formula; symmetry; case; method; remark; electronic DOS in a window of about ±0.2 eV centered on the Fermi energy [states/eV per atom]
TaPd5Al4; P4/mmm; -; HSE12s; -; 0.351
ScZrRuCo; #216; same cell size and shape as ScZrRuIr; HSE06; doubtful: the cells may be in different spin or electronic states, so their differences needn't come from the stated change; 0.397